Calculated properties

crystal	symmetry	theory	result
TiAgAl2	P4/mmm	r2SCAN	conventional cell volume (Z = 1) 63.79 Å³; volume per atom 15.95 Å³
Ti3ReNi2	P4/mmm	MACE-MPA-0 (machine-learned potential)	conventional cell volume (6 atoms) 84.99 Å³
monoclinic ZrSnTi2Te8	No. 12	rVV10	conventional cell volume 738.8 Å³; number of formula units Z 2
monoclinic K2EuGeSe5	No. 14	r2SCAN0	conventional cell volume 1060 Å³; number of formula units Z 4; volume per atom 29.44 Å³
CdPo	F-43m	r2SCAN	conventional cell volume (8 atoms) 307.9 Å³; volume per atom 38.49 Å³
CsGe8H	P21/m	r2SCAN	conventional cell volume 474.2 Å³; number of formula units Z 2; volume per atom 23.71 Å³
orthorhombic Sr2TeCl2	No. 72	PET-MAD-S 1.6+D3(BJ) (machine-learned potential)	conventional cell volume (Z = 4) 767.4 Å³
CaHgIn2	I4/mmm	r2SCAN	conventional cell volume 403.7 Å³; number of atoms in the cell 16; volume per atom 25.23 Å³
MoNb6In	Pm-3	r2SCAN	conventional cell volume (8 atoms) 144.8 Å³
tetragonal ordered Cs0.5K0.5NaS	No. 99	MS0	conventional cell volume 169.6 Å³; number of atoms in the cell 6; volume per atom 28.27 Å³
monoclinic BiInSb2Se6	No. 8	rVV10	conventional cell volume 567.0 Å³; number of formula units Z 2
tetragonal Be4P2Se	No. 119	r2SCAN+rVV10	conventional cell volume (Z = 2) 198.4 Å³
Ca6SeS5	C2/m	HSE06	conventional cell volume 568.2 Å³; number of atoms in the cell 24; volume per atom 23.68 Å³
tetragonal Ag2CuGa2	No. 107	HSE06	conventional cell volume (10 atoms) 161.5 Å³
YLuNi8Cd2	P-4m2	r2SCAN	conventional cell volume (12 atoms) 167.3 Å³
orthorhombic WFe3	No. 71	r2SCAN	conventional cell volume 100.2 Å³; number of formula units Z 2; volume per atom 12.52 Å³
tetragonal titanium orthosilicate	No. 82	rMS-RPBEl	conventional cell volume (Z = 2) 250.8 Å³
trigonal chromium(III) telluride	No. 163	r2SCAN	conventional cell volume 514.8 Å³; number of formula units Z 4
hexagonal cadmium sulfide	No. 186	PBE	conventional cell volume (8 atoms) 207.1 Å³
triclinic BaAlGaO4	No. 1	PBEsol	conventional cell volume 213.0 Å³; number of atoms in the cell 14
rhombohedral Ti2Mo3Al5	No. 166	r2SCAN	conventional cell volume (hexagonal axes) 461.4 Å³; number of atoms in the cell 30
hexagonal LaRu2	No. 194	PBEsol	conventional cell volume 219.1 Å³; number of formula units Z 4
Cd2SeTe	P3m1	HISS	conventional cell volume 126.3 Å³; number of formula units Z 1; volume per atom 31.57 Å³
SnTe3O8	Ia-3	HSEsol	conventional cell volume 1377 Å³; number of formula units Z 8
tetragonal MoGeP	No. 129	PET-MAD-S 1.6 (machine-learned potential)	conventional cell volume 90.03 Å³; number of atoms in the cell 6
orthorhombic Cu2CoSbO5	No. 65	r2SCAN+U+rVV10	conventional cell volume 243.9 Å³; number of atoms in the cell 18
rhombohedral manganese sulfide	No. 166	r2SCAN	conventional cell volume (hexagonal axes, 6 atoms) 103.3 Å³; volume per atom 17.22 Å³
cubic KLaSnRuO6	No. 216	MACE-MPA-0 (machine-learned potential)	conventional cell volume 527.0 Å³; number of formula units Z 4
monoclinic InGaTeSe	No. 10	PBE	conventional cell volume 318.5 Å³; number of formula units Z 3
tetragonal InGa2BAs4	No. 115	r2SCAN	conventional cell volume (Z = 1) 173.0 Å³
cubic In3Sn	No. 221	r2SCAN	conventional cell volume 107.8 Å³; number of atoms in the cell 4
orthorhombic Li3Ba3In	No. 63	r2SCAN	conventional cell volume 1055 Å³; number of formula units Z 4